We ran r²SCAN+rVV10 on CaNi₃Al₂ in P6/mmm, No. 191 and found that its unit cell volume is 88.55 Å³ and its number of formula units Z is 1.